crystal & symmetry & system & method & result \\
\hline
CsGaGe28P4 & F-43m & temperature: 300 & r2SCAN & c-axis κ$_{lat}$ at room temperature from first-principles Boltzmann transport (r²SCAN) 6.11 W/(m K) \\
MoSc$_{2}$N$_{4}$ & Fd$\bar{3}$m & temperature: 300 & r2SCAN & c-axis κ$_{lat}$ at room temperature from first-principles Boltzmann transport (r²SCAN) 16.38 W/(m K) \\
YAlB$_{2}$O$_{6}$ & R$\bar{3}$ & temperature: 300 & r2SCAN & c-axis κ$_{lat}$ at room temperature from first-principles Boltzmann transport (r²SCAN) 9.87 W/(m K) \\
SnBe$_{2}$GeP$_{4}$ & P$\bar{4}$m2 & temperature: 300 & r2SCAN & c-axis κ$_{lat}$ at room temperature from first-principles Boltzmann transport (r²SCAN) 27.64 W/(m K); relative increase in r²SCAN κ$_{lat}$ at room temperature on removing phonon-isotope scattering 20.4 % \\